We ran r2SCAN shifted to the HSE06 gap on NbCa2Na3S6 (C2/m) and found that its refractive index at 589 nm (at 31° from c) is 3.00, its refractive index at 589 nm (along b) is 3.18 and its refractive index at 589 nm (at 12° from a) is 3.23.
When PtSeS (R-3m) is calculated with r2SCAN+rVV10 shifted to the HSE06 gap, the refractive index at 589 nm (across c) is 4.66 and the refractive index at 589 nm (along c) is 3.86.
When NbNaKOF5 (Pna2_1) is calculated with r2SCAN shifted to the HSE06 gap, the refractive index at 589 nm (along a) is 1.58, the refractive index at 589 nm (along b) is 1.51 and the refractive index at 589 nm (along c) is 1.48.
When HfSiTe4 (Cmc2_1) is calculated with r2SCAN+rVV10 shifted to the HSE06 gap, the refractive index at 589 nm (along a) is 4.21, the refractive index at 589 nm (along b) is 3.83 and the refractive index at 589 nm (along c) is 4.37.
When CdSb2O6 (P-31m) is calculated with r2SCAN shifted to the HSE06 gap, the refractive index at 589 nm (across c) is 1.96 and the refractive index at 589 nm (along c) is 1.90.
When Li2V2O11P2 (P2_12_12) is calculated with r2SCAN shifted to the HSE06 gap, the refractive index at 589 nm (along a) is 2.02, the refractive index at 589 nm (along b) is 1.97 and the refractive index at 589 nm (along c) is 1.86.
We ran r2SCAN+rVV10 shifted to the HSE06 gap on Cd2SrCs2S4 (C2/m) and found that its refractive index at 589 nm (at 8° from c) is 2.14, its refractive index at 589 nm (along b) is 2.19 and its refractive index at 589 nm (nearly perpendicular to the bc plane) is 2.21.
When Np2NaCs3S6 (C2/m) is calculated with r2SCAN+rVV10 shifted to the HSE06 gap, the refractive index at 589 nm (perpendicular to the ab plane) is 2.17, the refractive index at 589 nm (along b) is 2.30 and the refractive index at 589 nm (along a) is 2.36.
When TiRb2SeS2 (P-1) is calculated with r2SCAN+rVV10 shifted to the HSE06 gap, the refractive index at 589 nm (at 11° from a) is 2.01, the refractive index at 589 nm (at 44° from c) is 2.26 and the refractive index at 589 nm (at 44° from b) is 2.31.
We ran r2SCAN shifted to the HSE06 gap on gallium antimonate (P2_1/c) and found that its refractive index at 589 nm (at 29° from c) is 1.94, its refractive index at 589 nm (along b) is 1.95 and its refractive index at 589 nm (at 52° from a) is 2.02.
We ran r2SCAN+rVV10 shifted to the HSE06 gap on RbNpBr6 (C2/m) and found that its refractive index at 589 nm (nearly perpendicular to the ab plane) is 2.32, its refractive index at 589 nm (at 4° from a) is 2.42 and its refractive index at 589 nm (along b) is 2.43.
When CaYbI4 (P2/m) is calculated with r2SCAN+rVV10 shifted to the HSE06 gap, the refractive index at 589 nm (perpendicular to the ab plane) is 1.90, the refractive index at 589 nm (along b) is 1.98 and the refractive index at 589 nm (along a) is 1.98.